Calculated properties

Q: What does EAM (force field) give for intermetallic Ag4Al (space group I4/m, No. 87)?
A: The unit cell volume is 169.1 Å³, the number of atoms in the cell is 10 and the volume per atom is 16.91 Å³.

Task: estimate the EAM (force field) result for hcp tantalum (remark: doubtful: it relaxed to a cell whose proportions differ from the given one's by over 8%).
Answer: unit cell volume (2 atoms) 37.15 Å³

Q: What does MS-PBEl give for niobium rhodium germanide (NbRh3Ge2) (space group P4/mmm, No. 123)?
A: The unit cell volume (6 atoms) is 86.74 Å³ and the volume per atom is 14.46 Å³.

Q: What does PET-MAD-S 1.6+D3(BJ) (machine-learned potential) give for CdHgZn2Te4 (space group R3m)?
A: The unit cell volume (hexagonal axes) is 749.6 Å³, the number of formula units Z is 3 and the volume per atom is 31.24 Å³.

Q: What does OFR2 give for intermetallic V6CoPd (space group Pm-3, No. 200)?
A: The unit cell volume is 102.7 Å³, the number of formula units Z is 1 and the volume per atom is 12.84 Å³.

Q: What does HSE06 give for Ta5WCN5 (space group P3m1, No. 156)?
A: The unit cell volume is 128.1 Å³, the number of formula units Z is 1 and the volume per atom is 10.68 Å³.

Q: What does r2SCAN+rVV10 give for Sr2ZnTaO5F (space group Pc, No. 7)?
A: The unit cell volume is 257.8 Å³ and the number of formula units Z is 2.

Task: estimate the r²SCAN result for NaHSe (sodium hydrogen selenide) (space group P21/m, No. 11).
Answer: unit cell volume 115.2 Å³ and number of atoms in the cell 6

Q: What does PBE+D3(BJ) give for sinoite (disilicon dinitride oxide)?
A: The unit cell volume is 236.5 Å³, the number of atoms in the cell is 20 and the volume per atom is 11.82 Å³.

Q: What does r2SCAN+D4 give for As10Se3 (space group R-3m, No. 166)?
A: The unit cell volume (hexagonal axes, Z = 3) is 884.5 Å³.

Q: What does LDA give for Mg2Cd2S3Se (space group Cmm2, No. 35)?
A: The unit cell volume is 377.0 Å³ and the number of formula units Z is 2.

Q: What does r²SCAN give for Zr2SiN4 (space group Fd-3m, No. 227)?
A: The unit cell volume (Z = 8) is 661.4 Å³.

Q: What does r²SCAN give for elpasolite Cs2NaScF6?
A: The unit cell volume is 685.6 Å³ and the number of atoms in the cell is 40.

Q: What does r2SCAN+U give for Ba7CuFe8As16O44 (space group Pm, No. 6)?
A: The unit cell volume is 1222 Å³, the number of atoms in the cell is 76 and the volume per atom is 16.08 Å³.

Task: estimate the r2SCAN+rVV10 result for Hf4TiSe5Te5 (space group P3m1, No. 156).
Answer: unit cell volume 410.2 Å³, number of formula units Z 1 and volume per atom 27.35 Å³

Task: estimate the PBEsol result for In3Ga5N7Sb (space group Pm).
Answer: unit cell volume (Z = 1) 248.2 Å³

Q: What does r²SCAN give for zinc beryllium indium sulfide (ZnBeIn4S8) (space group F-43m, No. 216)?
A: The unit cell volume (56 atoms) is 1160 Å³.

Q: What does PET-OMat-S (machine-learned potential) give for Ni4In3Sn2Sb (space group P3m1)?
A: The unit cell volume is 191.6 Å³ and the number of atoms in the cell is 10.

Task: estimate the r²SCAN result for LiSbO3 (lithium antimonate) (space group R-3, No. 148).
Answer: unit cell volume (hexagonal axes) 339.6 Å³, number of formula units Z 6 and volume per atom 11.32 Å³

Task: estimate the GFN1-xTB (tight binding) result for hexagonal close-packed titanium.
Answer: unit cell volume 36.45 Å³ and number of atoms in the cell 2

Task: estimate the PBE result for intermetallic PtNiAuZn (space group F-43m, No. 216).
Answer: unit cell volume (16 atoms) 232.3 Å³

Q: What does PBE+D3(BJ) give for Bi4Sb2Te9 (space group C2/m)?
A: The unit cell volume is 987.7 Å³ and the number of formula units Z is 2.

Task: estimate the LDA result for SiO2 (silica) (space group I41/amd, No. 141).
Answer: unit cell volume 102.5 Å³, number of atoms in the cell 12 and volume per atom 8.544 Å³

Task: estimate the r²SCAN result for intermetallic MoRhPd (space group I4mm, No. 107).
Answer: unit cell volume (6 atoms) 87.84 Å³